Simulation summary

SnTe2 (P-3m1) by MACE-MPA-0 (machine-learned potential) → conventional cell volume (3 atoms) 93.86 Å³, volume per atom 31.29 Å³
CaMgSi2N4 (I-4, no. 82) by r2SCAN → unit-cell volume 180.5 Å³, number of formula units Z 2